Calculated properties

Within the study of adsorption in HSE06+D4 (starting from r²SCAN's structures), the triclinic Ga$_2$Li$_2$MgN$_8$Sr$_4$Zn$_3$(101) surface [P1, No. 1] (slab: large) (remark: on one of two sides that nearly tie; at this coverage) is found to have a ΔE_H* (HSE06+D4) of -0.76 eV.